Simulation summary

Q: What does r2SCAN + SOC give for orthorhombic dizinc titanate (Imma, #74)?
A: The equilibrium electron-hole pair density of the undoped crystal at 900 K is 2e+15 per cm³.

Q: What does r2SCAN give for cubic ordered Cd0.125Zn0.875Se (F-43m, #216) (remark: signs depend on the cell's orientation)?
A: The frequency-doubling coefficient d14 is -24.4 pm/V.

Task: estimate the r2SCAN+U result for LiFeP2O7 (P21) (at 600 K).
Answer: a-axis lattice thermal conductivity of a single 100 nm grain 2.0 W/m-K, single-grain lattice thermal conductivity κ_l (b axis, 100 nm grain) 1.7 W/m-K and grain-interior phonon thermal conductivity parallel to c at 100 nm grain size 1.9 W/m-K

Q: What does r2SCAN give for cadmium metagermanate perovskite?
A: The m_e*[010] is 0.23 m_e, the electron effective mass along a is 0.23 m_e and the electron effective mass m_e* along the c direction is 0.24 m_e.

Task: estimate the r2SCAN result for V6CN3 (R3).
Answer: formation energy per atom -1.01 eV per atom

Q: What does r2SCAN give for Pt12Si5 (I4/m)?
A: The ε″(633 nm) is 23.

Task: estimate the PBEsol result for monoclinic Ba6Sr5CaMg4 (C2/m, #12) (ε_biax = +1% in the (010) plane).
Answer: DOS within ~0.4 eV of E_F 1.295 states/eV per atom and average in-plane stress (σ_xx + σ_yy)/2 (tensile > 0) 0.159 GPa

Task: estimate the r2SCAN+rVV10 result for triclinic C10H15As5Cu2FeI2 (P-1, #2).
Answer: splitting of the top two valence bands 0.07 eV

Q: What does r2SCAN give for tetragonal Ru3Pt2NiAl2 (P4/mmm, #123) (+1.8% shear, axes [001] and [110])?
A: The mean nearest-neighbour distance is 2.576 angstrom, the d_min(Ru–first shell) is 2.548 angstrom and the longest Ru–neighbour distance in the first coordination sphere is 2.773 angstrom.

Task: estimate the RPA@r2SCAN result for W2IrCo (I4/mmm).
Answer: formation energy per atom -0.07 eV per atom

Task: estimate the PBEsol+DMFT at 600 K with a fixed double counting result for cubic Zr2MoCd (Fm-3m, #225) (double counting: fixed, bands: pbesol, kelvin: 600).
Answer: proportion of states on the magnetic ions at the poorer edge of the DMFT band gap, defined as 0 if the gap is absent or set by a broad band 0.00 %

Q: What does evGW0@r2SCAN give for Zn2AlGa3O8 (R-3m)?
A: The theoretical band gap E_g is 5.46 eV.

Task: estimate the r2SCAN with HSE06 band edges result for the point defect N_Si in hexagonal diamond elemental silicon (growth conditions giving the lowest defect formation energy).
Answer: defect formation energy of the +1 charge state for E_F at the valence band edge 3.46 eV, defect formation energy of the 0 charge state for E_F at the valence band edge 3.86 eV and defect formation energy of the -1 charge state for E_F at the valence band edge 4.32 eV

Task: estimate the r2SCAN with HSE06 band edges result for the point defect Sn_i in tetragonal TiSn2O4 (P42/mbc, #135) (remark: further charges may be stable).
Answer: transition level ε(+4/+2) measured from the VBM 0.79 eV, transition level ε(+4/+2) measured down from the CBM 1.16 eV, transition level ε(+2/0) measured from the VBM 1.48 eV and transition level ε(+2/0) measured down from the CBM 0.47 eV

Task: estimate the r2SCAN+rVV10 with HSE06 band edges result for a Ti6O(0001) contact to barium aluminate (0001) (remark: this method failed a lab check: a barrier's change between two metals on one substrate).
Answer: Schottky barrier Φ_n 1.12 eV and Schottky barrier Φ_p 4.51 eV

Task: estimate the r2SCAN result for orthorhombic Sm4O4Se3 (Amm2, #38).
Answer: √⟨u²⟩ per Cartesian component for Sm at 0 K 0.032 angstrom, √⟨u²⟩ per Cartesian component for O at 0 K 0.054 angstrom and √⟨u²⟩ per Cartesian component for Se at 0 K 0.044 angstrom

Task: estimate the PET-MAD-S 1.6 (machine-learned potential) result for cubic TiRuRhMg (F-43m, #216).
Answer: G_Hill 78.37 GPa, polycrystalline Young's modulus (Hill) 200.7 GPa, elastic stiffness c11 281.1 GPa, elastic stiffness c12 87.73 GPa, elastic stiffness c44 68.08 GPa and Poisson's ratio (Voigt–Reuss–Hill average) 0.280

Q: What does r2SCAN give for tetragonal Mn7Pd9 (I4/mmm, #139)?
A: The bulk modulus is 146 GPa.

Task: estimate the HSE06 + SOC result for electrons in BiInSe2 (R3m).
Answer: thermoelectric power at 900 K and a carrier density of 1e+18 cm⁻³ 22 μV/K, thermoelectric power at 900 K and a carrier density of 1e+19 cm⁻³ -91 μV/K, thermoelectric power at 900 K and a carrier density of 1e+20 cm⁻³ -177 μV/K and thermoelectric power at 900 K and a carrier density of 1e+21 cm⁻³ -95 μV/K

Task: estimate the DD-r2SCANH result for Sr3PtO4 (I4/mmm) (on the lattice of Ba3PtO4).
Answer: theoretical band gap E_g 3.83 eV

Task: estimate the r2SCAN result for rhombohedral SrPtZnGa (R3m, #160).
Answer: mean Bader atomic volume of strontium 21.2 Å3, mean Bader atomic volume of platinum 29.4 Å3, mean Bader atomic volume of zinc 20.9 Å3 and mean Bader atomic volume of gallium 19.1 Å3

Task: estimate the r2SCAN result for cubic ZnMn2Se4 (Fd-3m, #227).
Answer: minimum Zn–Se interatomic distance 2.45 angstrom and minimum Mn–Se interatomic distance 2.58 angstrom

Task: estimate the r2SCAN result for monoclinic Fe2Ni3Pd2 (C2/m, #12).
Answer: plasma frequency ω_p 5.34 eV, root-mean-square Fermi velocity 4.42 ×10⁵ m/s, bulk resistivity × electron mean free path 11.1 ×10⁻¹⁶ Ω m², ħω_p,min 4.78 eV, plasma frequency along the direction where it is highest 5.89 eV and product of resistivity and electron mean free path along the most favourable axis 9.19 ×10⁻¹⁶ Ω m²

Q: What does r2SCAN give for tetragonal TiNbNi2Si4 (P4mm, #99)?
A: The 3d orbital population per Ti atom (occupied states) is 3.1, the centroid of the occupied Ti 3d PDOS (E_F = 0) is -2.03 eV, the 4d orbital population per Nb atom (occupied states) is 4.6, the centroid of the occupied Nb 4d PDOS (E_F = 0) is -2.75 eV, the 3d orbital population per Ni atom (occupied states) is 8.8 and the centroid of the occupied Ni 3d PDOS (E_F = 0) is -2.62 eV.

Task: estimate the r2SCAN+rVV10 with HSE06 band edges result for the point defect N_Te in rhombohedral BiSb3Te6 (R-3m, #166) (Wyckoff position 18h (0.16, 0.84, 0.12), at the chemical potential limit most favourable to the defect).
Answer: defect formation energy E^f for a mid-gap Fermi level 2.82 eV

Task: estimate the r2SCAN result for LiAcTeO5 (C2/c).
Answer: energy above the hull (EAH) 0.0 meV atom⁻¹, atomization energy per atom 4.97 eV per atom, theoretical density 6.88 g/cc and energy of formation including the spin-orbit interaction -2.265 eV per atom

Q: What does MACE-MPA-0 (machine-learned potential) give for orthorhombic Ti6InSn (Pmm2, #25) (superlattice with a 1 + 1 repeat)?
A: The bulk modulus is 120 GPa.

Q: What does r2SCAN give for orthorhombic CaSnGe (Cmcm, #63)?
A: The Re(ε) at 633 nm is -9.9 and the ε″(633 nm) is 18.

Task: estimate the r2SCAN+U result for tetragonal Cs4TlNp3O12 (I4/mmm, #139).
Answer: mean Bader atomic volume of cesium 30.1 Å3, mean Bader atomic volume of thallium 24.6 Å3, mean Bader atomic volume of neptunium 14.2 Å3 and mean Bader atomic volume of oxygen 14.5 Å3

Q: What does r2SCAN with HSE06 band edges give for the point defect Te_Sc in orthorhombic Sc(TeO3)F (Pnna, #52) (4d position, fractional coordinates 0.07, 0.25, 0.25) (remark: further charges may be stable)?
A: The zero-phonon line (ZPL) for hole capture at q = -1 is 2.72 eV, the E_rel (h⁺ capture at q = -1) is 1.23 eV, the ⟨ħω⟩ (h⁺ capture, initial q = -1) is 51 meV, the lower bound to the Huang-Rhys S factor for hole capture at a centre in charge state -1 is 24.3, the classical barrier for nonradiative hole capture in charge state -1 is 0.45 eV and the PL peak position for radiative hole capture by the -1 charge state is 1.49 eV.

Task: estimate the r2SCAN+rVV10 result for tetragonal PuOI (P4/nmm, #129).
Answer: electron affinity (EA) of a single layer 4.42 eV, layer thickness z_max − z_min from atomic coordinates 6.10 angstrom, relaxation strain of the exfoliated layer -0.2 %, interlayer spacing in the crystal 9.19 angstrom and shortest interlayer contact distance d_min 4.20 angstrom

Task: estimate the r2SCAN with HSE06 band edges result for the point defect O_i in triclinic ordered Hf0.875Ti0.125O2 (P1, #1) (remark: further charges may be stable).
Answer: number of unpaired spins in charge state +1 1, number of unpaired spins in charge state 0 0.00 and number of unpaired spins in charge state -2 0.00